{"formula": "AgGaTeS", "sg": "Cc, #9", "case": "(010) surface, terminated by Ag over Te, from the bulk band edges", "xc": "HSE06 hybrid DFT", "VBM depth below vacuum [eV]": 5.75}
{"formula": "Sr(SCN)₂ (strontium thiocyanate)", "sg": "C2/c, #15", "case": "(001) surface, terminated by N over C, from the bulk band edges", "xc": "HSE06 hybrid DFT", "VBM depth below vacuum [eV]": 7.54}
{"formula": "orthorhombic ferrous disulfide", "case": "(100) surface, terminated by S over Fe, from the bulk band edges", "xc": "HSE06 hybrid DFT", "VBM depth below vacuum [eV]": 6.38}
{"formula": "Rb₂NaMoF₆", "sg": "Fm3̄m, #225", "case": "(111) surface, terminated by half a layer of Na over RbF₃, from the bulk band edges", "xc": "HSE06 hybrid DFT", "VBM depth below vacuum [eV]": 3.60}
{"formula": "MgCdZn₂O₄", "sg": "I4̄2m, #121", "case": "(102) surface, terminated by O over MgCdZn₂O₂, from the bulk band edges", "xc": "r2SCAN meta-GGA", "VBM depth below vacuum [eV]": 5.90}
{"formula": "PbAt₂", "case": "2D sheet", "xc": "rev-vdW-DF2", "VBM depth below vacuum [eV]": 6.04}
{"formula": "wolframite nickel tungsten oxide", "case": "(011) surface, terminated by O over Ni, from the bulk band edges", "xc": "r2SCAN+U", "VBM depth below vacuum [eV]": 6.66}
{"formula": "SnTe2", "sg": "Pa-3", "case": "(110) surface, 5.3 Å film", "xc": "vdW-DF3-opt2", "VBM depth below vacuum [eV]": 4.98}